Computed values

* AgAu<sub>3</sub>Pd<sub>4</sub>Pt (Imm2, orthorhombic): PBEsol unit cell volume (18 atoms) 280.1 Å³
* Ba<sub>5</sub>BiGa<sub>5</sub> (P-6m2, hexagonal): r2SCAN unit cell volume 345.7 Å³, number of atoms in the cell 11
* V2PO4F (Cc): r2SCAN unit cell volume (32 atoms) 383.7 Å³, volume per atom 11.99 Å³
* AlGa<sub>3</sub>N<sub>3</sub>Sb (Cm, monoclinic): PET-OMat-S (machine-learned potential) unit cell volume 240.5 Å³, number of formula units Z 2, volume per atom 15.03 Å³
* Al<sub>3</sub>GaP<sub>3</sub>Sb (Cm, monoclinic): HSE06 unit cell volume (16 atoms) 360.0 Å³
* CdSSe<sub>4</sub>Zn<sub>4</sub> (Imm2, orthorhombic): PBEsol unit cell volume 465.6 Å³, number of atoms in the cell 20
* TiO2 (C2): r2SCAN unit cell volume 254.3 Å³, number of formula units Z 6
* K2CdGe (Cmcm): PBEsol unit cell volume (Z = 4) 523.2 Å³